Calculated properties

DFT (r2SCAN) gives Na2Cd3SnO6 (P3112) (temperature: 300) a τ_4ph⁻¹/τ_tot⁻¹ for heat-carrying modes (r2SCAN-BTE, T = 300 K) of 14.8 % and a Λ_50 at 300 K (phonon BTE, r2SCAN) of 23.2 nm.